MnNiBe2 (F-43m) by r2SCAN meta-GGA => total spin moment 3.07 μB/formula unit
CuAgZn2 (#123) by r2SCAN meta-GGA => total spin moment 0.00 μB/formula unit
MoAu5 (#189) by vdW-DF-cx (remark: another spin order may be lower) => total spin moment 0.89 μB/formula unit
CsLuMg6S8 (#166) by HSE06 hybrid DFT => total spin moment 0.00 μB/formula unit
Cu2MnTiS2Se2 (Fmm2) by r2SCAN meta-GGA (remark: not the ground state) => total spin moment 5.00 μB/formula unit
Li4Br3Cl (I-42m) by r2SCAN+rVV10 => total spin moment 0.00 μB/formula unit
Ba3Pd8Hg (#160) by r2SCAN meta-GGA => total spin moment 0.00 μB/formula unit
nickel tantalate (NiTa2O6) (#60) by r2SCAN+U => total spin moment 0.00 μB/formula unit